CoNi2InSb in P3m1; DFT-r2SCAN; resistivity from phonons at 300 K (in the basal plane): 13.40 μΩ cm; resistivity from phonons at 300 K (along c): 53.24 μΩ cm; electron-phonon coupling constant λ: 0.322; electrons' mean free path at 300 K: 5.843 nm
CuNiCaSi in P63mc; DFT-r2SCAN; resistivity from phonons at 300 K (in the basal plane): 6.137 μΩ cm; resistivity from phonons at 300 K (along c): 72.01 μΩ cm; electron-phonon coupling constant λ: 0.234; electrons' mean free path at 300 K: 15.35 nm